Within N12, Ti₂Hf₅N₃ [No. 166] is found to have a density of states within about 0.2 eV of the Fermi level of 0.683 states/eV per atom.

PbCuSr [No. 194] (constrained to the SrCuGe lattice) was studied in GGA-PBEsol, where its density of states within about 0.2 eV of the Fermi level equals 0.633 states/eV per atom.

Sn₃Ge₂ [No. 44] (uniaxial [001] strain of -1%) was studied in GGA-PBEsol, where its density of states within about 0.2 eV of the Fermi level equals 0.089 states/eV per atom, its energy relative to the unstrained cell equals 0.515 meV/atom and its uniaxial stress, positive in tension equals -0.488 GPa.

Within GGA-PBEsol, the (100) face of Sb₄Se₃Te₃ [No. 71] (t_film = 8.5 Å) (remark: doubtful) is found to have a density of states within about 0.2 eV of the Fermi level of 0.347 states/eV per atom.

Al₄NiY₂Ge₂ [No. 139] (-3.6% equibiaxial strain in (110)) was studied in DFT-LDA, where its density of states within about 0.2 eV of the Fermi level equals 0.353 states/eV per atom.

W₂Ta₃ [No. 139] was studied in HSE06 hybrid DFT, where its density of states within about 0.2 eV of the Fermi level equals 0.751 states/eV per atom.

Within BEEF-vdW, a (101) slab of Al₃PtRu₂ (approximately 11 Å thick, {310} in cubic notation) is found to have a density of states within about 0.2 eV of the Fermi level of 0.500 states/eV per atom.

Ni₃Ca₂As [No. 166] (+3.6% [0001]/[112̄0] shear strain) was studied in r2SCAN meta-GGA, where its density of states within about 0.2 eV of the Fermi level equals 0.539 states/eV per atom, its energy relative to the unstrained cell equals 2.156 meV/atom and its shear stress equals 1.186 GPa.

Within GGA-PBEsol, ZrNbSi2Bi2 [P4mm] (remark: doubtful) is found to have a density of states within about 0.2 eV of the Fermi level of 0.296 states/eV per atom.

Within v2-sregTM, W₂ZrTaC₃ [No. 160] is found to have a density of states within about 0.2 eV of the Fermi level of 0.421 states/eV per atom.

Within r2SCAN meta-GGA, a (0001) film of BaSn3 (about 8 Å thick) is found to have a density of states within about 0.2 eV of the Fermi level of 0.634 states/eV per atom.

Within GGA-PBEsol, CuZr₃As [No. 63] is found to have a density of states within about 0.2 eV of the Fermi level of 0.851 states/eV per atom, a shear modulus (Hill average) of 37.50 GPa, a Young's modulus (Hill average) of 101.5 GPa, a Poisson's ratio (Hill average) of 0.353, a longitudinal speed of sound in a polycrystal of 4.876 km/s and a transverse speed of sound in a polycrystal of 2.326 km/s.

In experiments on MnAl (τ, P4/mmm) at ambient pressure, the ordered moment is 1.94 μB (for Mn). MnAl [P4/mmm] (at 5 GPa) was studied in rVV10, where its density of states within about 0.2 eV of the Fermi level equals 0.983 states/eV per atom, its mean Fermi velocity equals 2.804 10⁵ m/s, its spin polarisation near the Fermi level equals -81.65 % and its largest spin moment on one atom equals 1.781 μB.

Within TM, AgY [No. 63] is found to have a density of states within about 0.2 eV of the Fermi level of 0.929 states/eV per atom and a mean Fermi velocity of 3.143 10⁵ m/s.

Within WC, AgAuCaMg [No. 216] is found to have a density of states within about 0.2 eV of the Fermi level of 0.463 states/eV per atom and a mean Fermi velocity of 8.166 10⁵ m/s.

Within HSE06 hybrid DFT, AuSn [No. 221] is found to have a density of states within about 0.2 eV of the Fermi level of 0.362 states/eV per atom, a mean Fermi velocity of 14.86 10⁵ m/s and an energy relative to the P63/mmc structure of 182.2 meV/atom.

TiV2N [P4/nmm] was studied in GGA-PBEsol, where its density of states within about 0.2 eV of the Fermi level equals 0.761 states/eV per atom, its shear modulus (Hill average) equals 88.05 GPa, its Young's modulus (Hill average) equals 234.2 GPa, its elastic constant C11 equals 365.4 GPa, its elastic constant C12 equals 178.7 GPa and its elastic constant C13 equals 148.9 GPa.

Within rev-vdW-DF2, Zn₂Pt₂LaMg [No. 164] is found to have a density of states within about 0.2 eV of the Fermi level of 0.378 states/eV per atom.

AlTi₂N [No. 160] was studied in HSE06 hybrid DFT, where its density of states within about 0.2 eV of the Fermi level equals 0.331 states/eV per atom and its mean Fermi velocity equals 4.852 10⁵ m/s.

LaBaSi₂ [No. 63] was studied in HSE06 hybrid DFT, where its density of states within about 0.2 eV of the Fermi level equals 0.519 states/eV per atom.

Ta3Hf2W3 [Immm] was studied in mBEEF, where its density of states within about 0.2 eV of the Fermi level equals 1.005 states/eV per atom.

ZnYBC [No. 129] was studied in HSE06 hybrid DFT, where its density of states within about 0.2 eV of the Fermi level equals 0.257 states/eV per atom, its shear modulus (Hill average) equals 77.14 GPa, its Young's modulus (Hill average) equals 190.8 GPa, its elastic constant C11 equals 215.4 GPa, its elastic constant C12 equals 97.65 GPa and its elastic constant C13 equals 47.54 GPa.

InCd₂N [No. 194] was studied in r2SCAN+D3(BJ), where its density of states within about 0.2 eV of the Fermi level equals 0.416 states/eV per atom.

The (100) face of Mo₂TaB₂ [No. 127] (t_film = 12.1 Å) was studied in v2-sregTM, where its density of states within about 0.2 eV of the Fermi level equals 0.481 states/eV per atom.

Within vdW-DF-C09, NiPd₂Fe₃ [No. 12] (under 9 GPa) is found to have a density of states within about 0.2 eV of the Fermi level of 0.671 states/eV per atom, a spin polarisation near the Fermi level of -59.09 % and a largest spin moment on one atom of 2.705 μB.

In4PSb3 [P3m1] (on the lattice of In4AsSb3) was studied in HSE06 hybrid DFT, where its density of states within about 0.2 eV of the Fermi level equals 0.027 states/eV per atom.

Within HSE06 hybrid DFT, W2GaC [R-3m] (on the lattice of Nb2GaC) is found to have a density of states within about 0.2 eV of the Fermi level of 0.744 states/eV per atom, a mean Fermi velocity of 4.482 10⁵ m/s, an elastic constant C11 of 183.8 GPa, an elastic constant C12 of 116.0 GPa, an elastic constant C13 of 111.0 GPa and an elastic constant C33 of 234.1 GPa.

antiperovskite InLa₃O [No. 221] (uniaxial [110] strain of +0.75%) was studied in MN15-L, where its density of states within about 0.2 eV of the Fermi level equals 0.574 states/eV per atom.

Within TM, Mo₂GeN [No. 194] is found to have a density of states within about 0.2 eV of the Fermi level of 1.095 states/eV per atom.

Within SG4, LaPbN [No. 129] is found to have a density of states within about 0.2 eV of the Fermi level of 0.715 states/eV per atom, an elastic constant C11 of 37.35 GPa, an elastic constant C12 of 59.10 GPa, an elastic constant C13 of 27.83 GPa, an elastic constant C33 of 37.34 GPa and an elastic constant C44 of 6.75 GPa.

Within BEEF-vdW, PdNi2AgSn2 [Cmmm] is found to have a density of states within about 0.2 eV of the Fermi level of 0.545 states/eV per atom.

Sc2Co [I4/mcm] was studied in MS-B86bl, where its density of states within about 0.2 eV of the Fermi level equals 1.156 states/eV per atom.